DFT-PBE predicts that Sr₂HfSnO₆ in Fm3̄m has a unit cell volume (40 atoms) of 563.1 Å³.
DFT (r2SCAN) gives fluorite-type AuGa₂ a unit cell volume of 227.2 Å³ and a number of atoms in the cell of 12.
DFT-PBEsol predicts that VW₂Cr₃ in P4/mmm has a unit cell volume of 77.85 Å³ and a number of formula units Z of 1.
r²SCAN+SOC predicts that AgPt5 in P4/mmm has a unit cell volume (6 atoms) of 93.47 Å³ and a volume per atom of 15.58 Å³.
DFT-PBEsol predicts that Sc₃Co₂Si₄ in C2/m has a unit cell volume (Z = 2) of 269.9 Å³.
OFR2 gives ordered Zr₀.₅Ti₀.₅PtSi in R3m a unit cell volume (hexagonal axes) of 319.1 Å³ and a number of atoms in the cell of 18.
r²SCAN+rVV10 gives Mg₂HgO₃ in P6₃/mmc a unit cell volume of 139.9 Å³, a number of formula units Z of 2 and a volume per atom of 11.66 Å³.
DFT (r2SCAN) gives K2BaSiTe4 in P-421c a unit cell volume of 595.4 Å³ and a number of formula units Z of 2.
TM gives B1 gallium nitride a unit cell volume (8 atoms) of 75.90 Å³.
DFT-PBE gives In6P5As in Cm a unit cell volume (24 atoms) of 654.1 Å³.
MS1 gives MgY₂O₄ in Cmce a unit cell volume (Z = 4) of 346.1 Å³ and a volume per atom of 12.36 Å³.
DFT (r2SCAN) predicts that InGeO2 in R-3m has a unit cell volume (hexagonal axes, 12 atoms) of 174.6 Å³.